Simulation summary

[PBEsol] Na₈S₃O (Pm3̄m, #221): theoretical band gap = 2.0 eV